Task: estimate the r2SCAN+rVV10 with HSE06 band edges result for C on Sb's site in Ba3Sr3Sb2N2 (P63/mmc) (site 2a at 0 0 0, in the growth that favours it most).
Answer: formation energy with Fermi level at valence band top (charge +1) 3.06 eV, formation energy with Fermi level at valence band top (charge 0) 3.49 eV and formation energy with Fermi level at valence band top (charge -1) 4.33 eV

Q: What does HSE06 give for a silicon vacancy (V_Si) in pectolite (NaCa2Si3O9H) (Wyckoff position 2i (0.15, 0.55, 0.78))?
A: The transition level above valence band (+2/+1) is 1.58 eV, the transition level below conduction band (+2/+1) is 5.18 eV, the transition level above valence band (+1/0) is 1.66 eV, the transition level below conduction band (+1/0) is 5.10 eV, the transition level above valence band (0/-1) is 2.50 eV and the transition level below conduction band (0/-1) is 4.26 eV.

Task: estimate the HSE06 result for the TiInF5 (010) surface (Imm2) (film thickness 13.4 Å).
Answer: calculated band gap 1.91 eV

Q: What does r2SCAN+rVV10 give for Tl3OAt (P6_3/mmc)?
A: The field gradient Vzz (Tl) is -20.4 ×10²¹ V/m², the field gradient's asymmetry (Tl) is 0.90, the field gradient Vzz (O) is -0.84 ×10²¹ V/m², the field gradient's asymmetry (O) is 0.00, the quadrupole coupling size (O) is 0.523 MHz and the highest NQR line (O) is 0.157 MHz.

Q: What does r²SCAN give for GaCuCoTi (F-43m) (remark: metallic, and in good metals electrons carry most of the heat)?
A: The bulk over shear modulus is 2.11, the longitudinal sound speed is 5.75 km/s, the transverse sound speed is 3.10 km/s, the mean sound speed is 3.46 km/s, the Debye temperature is 439 K and the minimum lattice thermal conductivity is 1.2 W/(m K).

Q: What does r2SCAN+U give for Mn2CaBaO5 (P4/mmm)?
A: The mean phonon frequency (Ba) is 115 cm-1, the mean phonon frequency (Ca) is 227 cm-1, the mean phonon frequency (Mn) is 283 cm-1 and the mean phonon frequency (O) is 388 cm-1.

Task: estimate the r2SCAN+rVV10 result for RbVP2S7 (C2).
Answer: mean electron mass 11.00 electron masses

Task: estimate the r²SCAN result for antiperovskite Ca3PN (Pnma) (calculated at 600 K).
Answer: median free path (heat carriers) 5.7 nm, median speed (heat carriers) 3.2 km/s and median lifetime (heat carriers) 1.9 ps

Task: estimate the r²SCAN result for CaB2C2 (P4/mbm).
Answer: volume 10.7 Å³ per atom

Q: What does r2SCAN+rVV10 give for Th9CeLa5 (P3m1)?
A: The volume is 32.2 Å³ per atom.

Task: estimate the r²SCAN result for Ru5NbY2B2 (P4/mbm).
Answer: wavelength (dip in reflectance) 690 nm and reflectance (dip in reflectance) 46 %

Q: What does r²SCAN give for the (101) surface of Pt4Zn3Al (I4/mmm) (ending in half a plane of Zn over Pt, Zn, Pt and Al)?
A: The surface energy is 1.86 J/m².

Q: What does r²SCAN give for Sn2Au (Pnnm)?
A: The elastic constant (C11) is 84.3 GPa, the elastic constant (C12) is 58.3 GPa, the elastic constant (C13) is 70.5 GPa, the elastic constant (C22) is 138 GPa, the elastic constant (C23) is 54.2 GPa and the elastic constant (C33) is 68.7 GPa.

Task: estimate the r²SCAN result for Rh4CaP2 (P4_2/mnm).
Answer: mean Bader charge (Ca) 1.40 e, mean Bader charge (Rh) -0.20 e and mean Bader charge (P) -0.29 e

Q: What does r²SCAN give for BaSi4O9 (P-6c2)?
A: The strongest Raman line is 583 cm-1, the strongest Raman line percent of area is 21, the strongest Raman line efficiency is 15 ×10⁻⁹ per cm per sr, the total Raman efficiency is 68 ×10⁻⁹ per cm per sr and the mean electronic permittivity is 2.75.

Task: estimate the r2SCAN+rVV10 result for ordered Ba2NI0.2Cl0.8 (R-3m).
Answer: volume 28.1 Å³ per atom

Q: What does r2SCAN+rVV10 shifted to the HSE06 gap give for Ba2N2Se (C2/c)?
A: The refractive index at 589 nm (at 4° from b) is 3.72, the refractive index at 589 nm (at 12° from a) is 2.59 and the refractive index at 589 nm (at 23° from c) is 2.67.

Q: What does r²SCAN give for InPd2Sc6 (Immm)?
A: The electrons per atom (filled shells, Sc 3d) is 1.8, the band centre from the Fermi level (filled shells, Sc 3d) is -1.40 eV, the electrons per atom (filled shells, Pd 4d) is 9.2, the band centre from the Fermi level (filled shells, Pd 4d) is -3.98 eV, the electrons per atom (filled shells, In 5s) is 1.3 and the band centre from the Fermi level (filled shells, In 5s) is -5.95 eV.

Task: estimate the HSE06 result for Cr2Sr5N7 (P-1).
Answer: calculated least direct gap 2.18 eV and calculated band gap with spin-orbit coupling 2.16 eV

Q: What does r2SCAN+rVV10 give for a cubic GaSb (110)/tetragonal ZnSnAs2 (110) junction?
A: The work of separation is 1.48 J/m², the shortest distance across is 2.43 Å and the interface dipole is -0.16 eV.

Q: What does r2SCAN+SOC give for Rh3BaB2 (P6/mmm)?
A: The volume is 14.1 Å³ per atom.

Task: estimate the r2SCAN+rVV10 result for SnAg2SrSe2S2 (C2).
Answer: nearest neighbours (Sn–S) 2.41 Å, nearest neighbours (Ag–S) 2.48 Å, nearest neighbours (Sn–Se) 2.53 Å and nearest neighbours (Sr–Se) 3.24 Å

Q: What does r²SCAN give for Al4Pt5Cu3Ru2 (Amm2)?
A: The density of states within about 0.4 eV of the Fermi level is 0.623 states/eV per atom and the energy of mixing from RuCu4Al2 and RuPt4Al2 in the I4mm structure is -135.0 meV/atom.

Task: estimate the r²SCAN result for LaMnC (P4/nmm).
Answer: mean spins with what they induce (Mn) 1.72 μB

Task: estimate the r²SCAN result for the (001) surface of CoNi2 (I41/amd) (15.5 Å film).
Answer: work function 4.65 eV

Task: estimate the PBEsol+DMFT result for Pd3Co2In2 (C2/m) (+3% biaxial strain in the (100) plane, other dimensions held).
Answer: largest lasting moment of a d shell in the paramagnet 1.494 μB, largest instantaneous moment of a d shell 1.821 μB and mass enhancement of the quasiparticles 5.071

Task: estimate the r²SCAN result for SnK2F8 (C2/m).
Answer: field gradient Vzz (K) -1.90 ×10²¹ V/m², field gradient's asymmetry (K) 0.51, quadrupole coupling size (K) 2.77 MHz, highest NQR line (K) 1.44 MHz, field gradient Vzz (Sn) 2.71 ×10²¹ V/m² and field gradient's asymmetry (Sn) 0.68

Q: What does HSE06 give for BiTlBa (P3m1)?
A: The calculated band gap is 0.80 eV.

Q: What does r2SCAN+rVV10 shifted to the HSE06 gap give for ScAgTlCl6 (C2)?
A: The calculated onset above band gap is 0.07 eV, the onset of direct absorption at 10 per μm is 1.18 eV, the direct absorption at 589 nm is 3.5 per μm and the efficiency of an ideal solar cell 0.5 μm thick by direct absorption is 30.5 %.

Q: What does r2SCAN shifted to the HSE06 gap give for TiPbF6 (R-3m)?
A: The onset of direct absorption at 1 per μm is 6.11 eV, the calculated onset above band gap is 0.10 eV, the onset of direct absorption at 10 per μm is 6.19 eV, the direct absorption at 589 nm is 0.00 per μm and the efficiency of an ideal solar cell 0.5 μm thick by direct absorption is 0.0 %.

Q: What does r2SCAN+rVV10 give for SnHgCu2Se4 (Pmn2_1) (calculated at 300 K)?
A: The cubic forces at classical thermal displacements percent of harmonic is 24, the four phonon percent of heat carrying phonons scattering is 23 and the tunnelling percent of conductivity is 7.

Task: estimate the r²SCAN result for ZnNi6Ta (P4/mmm).
Answer: interband ε2 (0.5 eV) 29, interband ε2 (0.75 eV) 39, interband ε2 (1 eV) 53, interband ε2 (1.25 eV) 52, interband ε2 (1.5 eV) 53 and interband ε2 (2 eV) 38